[r²SCAN] Cu4Mo5O17 [P-1]: band center of the strongest IR absorption = 582 cm^-1, I_IR of the strongest band = 7679 km/mol, total infrared absorption intensity = 23055 km/mol, highest polar longitudinal optical phonon frequency = 904 cm^-1
[Boltzmann equation in the hybrid HSE06+D3] MoOF3 [Imm2], temperature: 300: average phonon broadening relative to mode frequency at 300 K from the BTE with the HSE06 hybrid functional = 4.37 %, relative coherence contribution to the lattice thermal conductivity at 300 K (BTE, HSE06) = 6.53 %